CuCoCr6 (space group P-6m2, hexagonal) was studied in GGA-PBE, where its cell volume V equals 92.75 Å³ and its number of formula units Z equals 1.
Within r²SCAN, AlCu4Sr2Si3 (space group P-4m2, tetragonal) is found to have a cell volume (10 atoms) of 175.1 Å³ and a volume per atom of 17.51 Å³.
monoclinic ZrLi2O3 (space group C2/c, monoclinic) was studied in r2SCAN+rVV10, where its volume of the unit cell (Z = 4) equals 239.8 Å³.
ZnErCsSe3 (space group Cmcm, orthorhombic) was studied in HSEsol, where its volume of the unit cell equals 695.3 Å³ and its number of atoms in the cell equals 24.
Within PET-OMat-S (machine-learned potential), Zn3CdSSe3 (space group Cm, monoclinic) is found to have a unit cell volume of 386.5 Å³ and a number of formula units Z of 2.
Within r²SCAN, CdBa2 (space group C2/m, monoclinic) is found to have a unit cell volume (6 atoms) of 283.1 Å³.
Within GGA-PBEsol, CsRbK2BeAs2 (space group R3m) is found to have a volume of the unit cell (hexagonal axes) of 773.1 Å³ and a number of formula units Z of 3.
Zn3P2 (space group Ia-3, cubic) was studied in GGA-PBE, where its unit cell volume (Z = 16) equals 1502 Å³.